DFT results

Within r²SCAN+rVV10, AlSiTe3 (space group P-31m, no. 162) is found to have a second-order elastic constant C11 of 104 GPa, a second-order elastic constant C12 of 28.1 GPa, a second-order elastic constant C13 of 8.0 GPa, a second-order elastic constant C33 of 29.0 GPa, a second-order elastic constant C44 of 7.5 GPa and a second-order elastic constant C15 of 1.9 GPa.
Within r2SCAN, AlIn2ScO6 (space group R3, no. 146) is found to have a second-order elastic constant C11 of 349 GPa, a second-order elastic constant C12 of 159 GPa, a second-order elastic constant C13 of 113 GPa, a second-order elastic constant C33 of 264 GPa, a second-order elastic constant C44 of 89.1 GPa and a second-order elastic constant C14 of 10.0 GPa.
Within r2SCAN, Zr2Rh (space group I4/mcm) is found to have a second-order elastic constant C11 of 166 GPa, a second-order elastic constant C12 of 163 GPa, a second-order elastic constant C13 of 79.6 GPa, a second-order elastic constant C33 of 148 GPa, a second-order elastic constant C44 of 3.9 GPa and a second-order elastic constant C66 of 9.1 GPa.
Within r²SCAN+rVV10, TiGeTe6 (space group C2/m) is found to have a second-order elastic constant C11 of 31.0 GPa, a second-order elastic constant C12 of 11.7 GPa, a second-order elastic constant C13 of 10.6 GPa, a second-order elastic constant C22 of 91.2 GPa, a second-order elastic constant C23 of 16.9 GPa and a second-order elastic constant C33 of 47.4 GPa.
ordered In0.75Ga0.25N (space group Cm, no. 8) was studied in r2SCAN, where its second-order elastic constant C46 equals -3.3 GPa.
Within r²SCAN+U, FeCsF3 (space group C2/c, no. 15) is found to have a second-order elastic constant C11 of 91.0 GPa, a second-order elastic constant C12 of 45.4 GPa, a second-order elastic constant C13 of 41.0 GPa, a second-order elastic constant C22 of 79.4 GPa, a second-order elastic constant C23 of 39.6 GPa and a second-order elastic constant C33 of 91.8 GPa.
Sr2MgZn2Sn2P4O16 (space group P1, no. 1) was studied in r2SCAN, where its second-order elastic constant C44 equals 34.0 GPa, its second-order elastic constant C55 equals 30.1 GPa, its second-order elastic constant C66 equals 28.3 GPa, its second-order elastic constant C14 equals 1.9 GPa, its second-order elastic constant C15 equals 4.6 GPa and its second-order elastic constant C16 equals -2.7 GPa.
Within r2SCAN, Mn6SiB2 (space group Immm) is found to have a second-order elastic constant C44 of 160 GPa, a second-order elastic constant C55 of 116 GPa and a second-order elastic constant C66 of 142 GPa.
KLaSiSe4 (space group P21) was studied in r²SCAN+rVV10, where its second-order elastic constant C11 equals 53.4 GPa, its second-order elastic constant C12 equals 13.9 GPa, its second-order elastic constant C13 equals 13.9 GPa, its second-order elastic constant C22 equals 49.8 GPa, its second-order elastic constant C23 equals 10.1 GPa and its second-order elastic constant C33 equals 36.6 GPa.
Within r²SCAN+rVV10, C12H26Br2N2O2 (space group P-1, no. 2) is found to have a second-order elastic constant C24 of -2.6 GPa, a second-order elastic constant C25 of 2.8 GPa, a second-order elastic constant C26 of -1.7 GPa, a second-order elastic constant C34 of -2.7 GPa, a second-order elastic constant C35 of 3.5 GPa and a second-order elastic constant C36 of -3.7 GPa.
TiCa6O8 (space group Fm-3m, no. 225) was studied in r2SCAN, where its second-order elastic constant C11 equals 223 GPa, its second-order elastic constant C12 equals 61.5 GPa and its second-order elastic constant C44 equals 76.0 GPa.
Within r2SCAN, FeAgOSe (space group P4/nmm, no. 129) (remark: elastically unstable) is found to have a second-order elastic constant C11 of 157 GPa, a second-order elastic constant C12 of 108 GPa, a second-order elastic constant C13 of 48.5 GPa, a second-order elastic constant C33 of 89.7 GPa, a second-order elastic constant C44 of -3.4 GPa and a second-order elastic constant C66 of 63.5 GPa.
BiMnB2O6 (space group P-1, no. 2) was studied in r²SCAN+U, where its second-order elastic constant C44 equals 60.7 GPa, its second-order elastic constant C55 equals 60.0 GPa, its second-order elastic constant C66 equals 82.2 GPa, its second-order elastic constant C14 equals -31.4 GPa, its second-order elastic constant C15 equals 25.7 GPa and its second-order elastic constant C16 equals -15.1 GPa.
Os7Yb4Ge6 (space group Im-3m, no. 229) was studied in r2SCAN, where its second-order elastic constant C11 equals 308 GPa, its second-order elastic constant C12 equals 113 GPa and its second-order elastic constant C44 equals 94.8 GPa.
Within r2SCAN, Ir2TaScLa (space group I-4m2, no. 119) is found to have a second-order elastic constant C11 of 201 GPa, a second-order elastic constant C12 of 111 GPa, a second-order elastic constant C13 of 114 GPa, a second-order elastic constant C33 of 187 GPa, a second-order elastic constant C44 of 26.2 GPa and a second-order elastic constant C66 of 50.0 GPa.
Cu4Sc3Ge4 (space group Immm, no. 71) was studied in r2SCAN, where its second-order elastic constant C11 equals 222 GPa, its second-order elastic constant C12 equals 75.9 GPa, its second-order elastic constant C13 equals 61.3 GPa, its second-order elastic constant C22 equals 200 GPa, its second-order elastic constant C23 equals 72.4 GPa and its second-order elastic constant C33 equals 225 GPa.
AgInSe2O8 (space group R-3, no. 148) was studied in r2SCAN, where its second-order elastic constant C15 equals -0.4 GPa.
Within r²SCAN+rVV10, PtSrBaSi (space group R3m, no. 160) is found to have a second-order elastic constant C11 of 53.6 GPa, a second-order elastic constant C12 of 18.6 GPa, a second-order elastic constant C13 of 6.0 GPa, a second-order elastic constant C33 of 36.0 GPa, a second-order elastic constant C44 of 2.1 GPa and a second-order elastic constant C14 of 1.1 GPa.
Cu5RhZr6 (space group Cmmm, no. 65) was studied in r2SCAN, where its second-order elastic constant C11 equals 183 GPa, its second-order elastic constant C12 equals 94.4 GPa, its second-order elastic constant C13 equals 118 GPa, its second-order elastic constant C22 equals 179 GPa, its second-order elastic constant C23 equals 113 GPa and its second-order elastic constant C33 equals 167 GPa.
Pd3Sr2 (space group Immm, no. 71) was studied in r2SCAN, where its second-order elastic constant C11 equals 124 GPa, its second-order elastic constant C12 equals 70.1 GPa, its second-order elastic constant C13 equals 31.0 GPa, its second-order elastic constant C22 equals 113 GPa, its second-order elastic constant C23 equals 39.4 GPa and its second-order elastic constant C33 equals 100 GPa.
C14H15NO3S (space group P21) was studied in r²SCAN+rVV10, where its second-order elastic constant C11 equals 13.3 GPa, its second-order elastic constant C12 equals 8.0 GPa, its second-order elastic constant C13 equals 8.6 GPa, its second-order elastic constant C22 equals 21.2 GPa, its second-order elastic constant C23 equals 9.6 GPa and its second-order elastic constant C33 equals 20.4 GPa.
Within r²SCAN+rVV10, Bi5SnLa8 (space group I-4, no. 82) is found to have a second-order elastic constant C11 of 104 GPa, a second-order elastic constant C12 of 28.2 GPa, a second-order elastic constant C13 of 28.3 GPa, a second-order elastic constant C33 of 102 GPa, a second-order elastic constant C44 of 22.3 GPa and a second-order elastic constant C66 of 22.8 GPa.
Within r²SCAN+rVV10 and r²SCAN, TaAg3Te2Se2 (space group Cmm2, no. 35) is found to have a second-order elastic constant C44 of 7.3 GPa, a second-order elastic constant C55 of 5.7 GPa and a second-order elastic constant C66 of 16.4 GPa.
Within r2SCAN, Sn2NbTi3 (space group P-3m1, no. 164) is found to have a second-order elastic constant C11 of 209 GPa, a second-order elastic constant C12 of 99.8 GPa, a second-order elastic constant C13 of 75.0 GPa, a second-order elastic constant C33 of 229 GPa, a second-order elastic constant C44 of 53.5 GPa and a second-order elastic constant C14 of 11.8 GPa.
Within r2SCAN, ordered ScIn1.5Al0.5 (space group Cmmm, no. 65) is found to have a second-order elastic constant C44 of 56.0 GPa, a second-order elastic constant C55 of 48.8 GPa and a second-order elastic constant C66 of 49.7 GPa.
Within r²SCAN+rVV10, C10H11NO2 (space group P2_1, no. 4) is found to have a second-order elastic constant C44 of 6.9 GPa, a second-order elastic constant C55 of 9.6 GPa, a second-order elastic constant C66 of 8.8 GPa, a second-order elastic constant C15 of -1.0 GPa, a second-order elastic constant C25 of -0.7 GPa and a second-order elastic constant C35 of 1.3 GPa.
Ga5CuTe8 (space group C2, no. 5) was studied in r²SCAN+rVV10 and r²SCAN, where its second-order elastic constant C11 equals 75.0 GPa, its second-order elastic constant C12 equals 28.5 GPa, its second-order elastic constant C13 equals 10.9 GPa, its second-order elastic constant C22 equals 58.5 GPa, its second-order elastic constant C23 equals 28.2 GPa and its second-order elastic constant C33 equals 74.9 GPa.
Within r2SCAN, Zn2MoO4(SeO3) (space group P21) is found to have a second-order elastic constant C11 of 116 GPa, a second-order elastic constant C12 of 35.7 GPa, a second-order elastic constant C13 of 46.3 GPa, a second-order elastic constant C22 of 52.8 GPa, a second-order elastic constant C23 of 32.1 GPa and a second-order elastic constant C33 of 66.0 GPa.
Within r²SCAN+rVV10, SbNSe (space group P2_1/c, no. 14) is found to have a second-order elastic constant C46 of -1.9 GPa.
Within r2SCAN, ordered LaMg0.5Zn1.5 (space group P-3m1, no. 164) is found to have a second-order elastic constant C11 of 89.9 GPa, a second-order elastic constant C12 of 37.5 GPa, a second-order elastic constant C13 of 31.5 GPa, a second-order elastic constant C33 of 74.7 GPa, a second-order elastic constant C44 of 22.0 GPa and a second-order elastic constant C14 of 5.0 GPa.
FeZn6 (space group Fm-3m) was studied in r2SCAN, where its second-order elastic constant C11 equals 126 GPa, its second-order elastic constant C12 equals 79.7 GPa and its second-order elastic constant C44 equals 64.6 GPa.
C5H6NO7V3 (space group P2_1, no. 4) was studied in r²SCAN+rVV10, where its second-order elastic constant C11 equals 44.5 GPa, its second-order elastic constant C12 equals 29.5 GPa, its second-order elastic constant C13 equals 19.8 GPa, its second-order elastic constant C22 equals 73.3 GPa, its second-order elastic constant C23 equals 16.8 GPa and its second-order elastic constant C33 equals 31.9 GPa.